Simulation summary

Q: What does r2SCAN give for elpasolite Cs$_2$KAlF$_6$?
A: The net magnetic moment is 0.00 μB per atom.

Q: What does r2SCAN+rVV10 give for Sr$_2$SiSe$_4$ [P2$_1$]?
A: The net magnetic moment is 0.00 μB per atom.

Q: What does r2SCAN+U give for La$_3$CuMn$_4$O$_{12}$ [R32]?
A: The net magnetic moment is 0.70 μB per atom.

Task: estimate the PBE result for AuCs3Te [R-3].
Answer: net magnetic moment 0.00 μB per atom

Task: estimate the r2SCAN+rVV10 result for Fr$_2$LiIr(CN)$_6$ [Fm$\bar{3}$m].
Answer: net magnetic moment 0.00 μB per atom

Q: What does PBE give for ErIr2Si [Pnma] (remark: 4f moments left out)?
A: The net magnetic moment is 0.00 μB per atom.

Q: What does r2SCAN give for Tl$_2$BiF$_5$ [Cmcm]?
A: The net magnetic moment is 0.00 μB per atom.

Q: What does r2SCAN give for Rh$_4$As$_3$Te$_5$ [R3]?
A: The net magnetic moment is 0.00 μB per atom.

Task: estimate the r2SCAN result for SrTiTa$_2$S$_6$ [P$\bar{3}$1m].
Answer: net magnetic moment 0.00 μB per atom

Task: estimate the r2SCAN+U result for NiCoF$_6$ [P$\bar{3}$1c].
Answer: net magnetic moment 0.38 μB per atom

Task: estimate the r2SCAN+U result for Li$_7$Mn$_2$O$_6$F$_3$ [P$\bar{3}$1m] (remark: the magnetic order is undecided).
Answer: net magnetic moment 0.33 μB per atom

Task: estimate the r2SCAN result for CrB-type strontium monosilicide [Cmcm].
Answer: net magnetic moment 0.00 μB per atom